Simulation summary

YbSe2 [P4/nmm] by r2SCAN => bulk modulus 66 GPa
ScPd₂Al [P6₃/mmc, no. 194] by r2SCAN => resistivity times mean free path along worst axis 15.8 ×10⁻¹⁶ Ω m²
VMoIrAu [Pmmm] by r2SCAN => formation energy -0.10 eV per atom
amorphous indium-gallium-zinc-oxygen (14.3 at.% In, 14.3 at.% Ga, 14.3 at.% Zn and 57.1 at.% O), F interstitial defect, mean over sites by r2SCAN (remark: the same calculation in HSE06 failed its lab check; a learned potential made the glass) => transition level above valence band (0/-1) 0.34 eV
SrSc₂HfO₆ [R3̄, no. 148] by r2SCAN => formation energy -3.66 eV per atom
YZrGa₃ [Cmcm, no. 63] by r2SCAN => density 6.43 g/cm³, energy above competing phases 28 meV/atom, cohesive energy 4.39 eV/atom, states at Fermi level 0.39 per eV per atom
(ClO₂)GeF₅ [C222₁, no. 20] by r2SCAN and r2SCAN+rVV10 (remark: has imaginary modes) => electronic permittivity 2.47, refractive index 1.57, birefringence 0.166, reflectance below the gap 0.049, electronic polarisability 9.29 Å³ per formula unit, highest polar longitudinal frequency 1369 cm-1
Cu3TaTe3S [R3m] by HSE06+D3 => computed least direct gap 2.31 eV, density 6.97 g/cm³, energy above competing phases 56 meV/atom
SnSeS₄ [P2/m, no. 10] by r2SCAN+rVV10 => lattice constant a 5.923 Å, lattice constant b 3.623 Å, lattice constant c 6.209 Å, density 4.062 g/cm³, mean distance to the nearest neighbour 2.537 Å, β of the conventional cell 90.40 °
Sc3AsP2 [P-3m1] by r2SCAN => absorption of a small sphere in water (400 to 700 nm) 13 μm²/μm³, absorption of a small sphere in water (700 to 1350 nm) 4.1 μm²/μm³
Li₂SrPbO₄ [I4̄2m, no. 121], (001) surface plane by r2SCAN => surface ionization energy 5.33 eV
Ba₄Pd₂Bi₅ [P2/m, no. 10] by r2SCAN+rVV10 => formation energy -0.84 eV per atom
RbF₂ [I4/mmm, no. 139] by r2SCAN+D4 => density of states within about 0.2 eV of the Fermi level 1.361 states/eV per atom, mean Fermi velocity 1.270 10⁵ m/s
SrMg₂Pd₂ [I4/mmm, no. 139] by r2SCAN => reflectance (450 nm) 54 %, reflectance (550 nm) 68 %, reflectance (633 nm) 73 %, reflectance (650 nm) 73 %
ZnNiSnO(PO4)2 [Pnma] by HSE06 => computed band gap 4.30 eV
amorphous silicon-carbon (14 at.% Si and 86 at.% C, 2.737 g/cc) by r2SCAN+rVV10 (remark: a learned potential made the glass; this method failed its lab check; its conductivities tend to be low) => Allen-Feldman thermal conductivity at 300 K 1.48 W/(m K), thermal diffusivity at 300 K 0.736 mm²/s
Tl₃Sc₂CrS₆ [C2/m, no. 12] by r2SCAN => hole mass (normal to the ab plane) 0.18 m_e, hole mass (along a) 0.93 m_e, hole mass (along b) 0.95 m_e
Pu2HCl8 [P-1] by r2SCAN+U => magnetisation 0.35 T
Ca₄YO(BO₃)₃ [Cm, no. 8] by r2SCAN => hole mass (along b) 2.5 m_e, hole mass (at 15° from [101]) 2.9 m_e, hole mass (at 28° from [10−1]) 21 m_e
barium fluoride (110) (Fm3̄m)/potassium chloride (110) (Fm3̄m) stack, coincidence cell 2 by r2SCAN+rVV10 with HSE06 band edges => valence offset (film less substrate) -2.03 eV, conduction offset (film less substrate) 0.216 eV
ZnVAsO₆ [P3̄1c, no. 163], free carriers (electrons) by r2SCAN + SOC => Seebeck coefficient at 300 K (doping 1e+18 per cm³) -553 μV/K, Seebeck coefficient at 300 K (doping 1e+19 per cm³) -357 μV/K, Seebeck coefficient at 300 K (doping 1e+20 per cm³) -178 μV/K, Seebeck coefficient at 300 K (doping 1e+21 per cm³) -65 μV/K
BaAg₂ZnF₈ [P1̄, no. 2], at 300 K by r2SCAN => lattice thermal conductivity within one 100 nm grain (a) 1.5 W/(m K), lattice thermal conductivity within one 100 nm grain (b) 1.8 W/(m K), lattice thermal conductivity within one 100 nm grain (c) 1.3 W/(m K)
iridium on germanium(110) by r2SCAN => interface energy 0.480 J/m²
Cs₃CaV₂O₈ [C2/m, no. 12] by HSE06 => computed gap of one spin 5.62 eV
Y4AuTe3 [Cmmm] by r2SCAN+rVV10 => volume 28.5 Å³ per atom
Sc₆NiTe₂ [P6̄2m, no. 189] by r2SCAN => plasma frequency 2.19 eV, rms Fermi velocity 1.93 ×10⁵ m/s, resistivity times mean free path 22.1 ×10⁻¹⁶ Ω m², lowest plasma frequency 1.44 eV, highest plasma frequency 3.20 eV, resistivity times mean free path along best axis 11.1 ×10⁻¹⁶ Ω m²
Bi₄Nb₂O₁₁ [P1̄, no. 2], free carriers (electrons) by r2SCAN + SOC => highest power factor over relaxation time (300 K) 8.4 ×10¹⁰ W/(m K² s), highest power factor over relaxation time (600 K) 12 ×10¹⁰ W/(m K² s), highest power factor over relaxation time (900 K) 12 ×10¹⁰ W/(m K² s)
KGaH₄ [P4₂/nmc, no. 137] by r2SCAN shifted to the HSE06 gap => refractive index at 589 nm (across c) 1.66, refractive index at 589 nm (along c) 1.65
RbCu₂TaTe₄ [Ama2, no. 40], free carriers (electrons) by r2SCAN + SOC (remark: The undoped crystal's own electrons and holes change the coefficient by 10 μV/K or more up to 10¹⁸ per cm³ at 900 K, and the second set's often at heavier doping and lower temperature too. Those values hang on the gap, and on giving electrons and holes the same relaxation time. r2SCAN usually makes a gap too narrow. HSE06 gives these bands a gap of 1.70 eV) => highest power factor over relaxation time (300 K) 12 ×10¹⁰ W/(m K² s), highest power factor over relaxation time (600 K) 19 ×10¹⁰ W/(m K² s), highest power factor over relaxation time (900 K) 20 ×10¹⁰ W/(m K² s)
monoclinic Ag₂CO₃, As-on-C substitution, 25% As by HSE06 => computed widest gap near the Fermi level 1.022 eV, computed gap between filled and empty levels 0.000 eV; vs measured: undoped Ag2CO3 (monoclinic, P21/m): band gap = 2.5 eV
CdBeTe2 [Pmn21], holes by r2SCAN + SOC => highest power factor over relaxation time (300 K) 5.0 ×10¹⁰ W/(m K² s), highest power factor over relaxation time (600 K) 14 ×10¹⁰ W/(m K² s), highest power factor over relaxation time (900 K) 24 ×10¹⁰ W/(m K² s)
Hf₂SnC MAX phase by r2SCAN => density 11.70 g/cm³, energy above competing phases -25 meV/atom, cohesive energy 6.77 eV/atom, states at Fermi level 0.37 per eV per atom; vs measured: density = 11.8 g/cm³ (theoretical density from lattice parameters)